DFT results

When CaHPO4·2H2O in Cc is calculated with r²SCAN (remark: signs depend on the cell's orientation), the second-harmonic generation coefficient d33 is 0.65 pm/V, the second-harmonic generation coefficient d31 is -0.43 pm/V, the second-harmonic generation coefficient d32 is 0.27 pm/V, the second-harmonic generation coefficient d12 is -0.12 pm/V, the second-harmonic generation coefficient d13 is -0.06 pm/V and the second-harmonic generation coefficient d11 is 0.02 pm/V. When YGaS<sub>3</sub> in Ama2 is calculated with r²SCAN (remark: signs depend on the cell's orientation), the second-harmonic generation coefficient d33 is -11.3 pm/V, the second-harmonic generation coefficient d31 is 10.9 pm/V and the second-harmonic generation coefficient d32 is 1.69 pm/V. When Ag<sub>2</sub>ScInS<sub>4</sub> in I-4 is calculated with r²SCAN (remark: signs depend on the cell's orientation), the second-harmonic generation coefficient d14 is 27.7 pm/V and the second-harmonic generation coefficient d31 is -0.57 pm/V. We ran r²SCAN on BiTa7O19 in P-6c2 (remark: signs depend on the cell's orientation) and found that its second-harmonic generation coefficient d22 is -1.46 pm/V.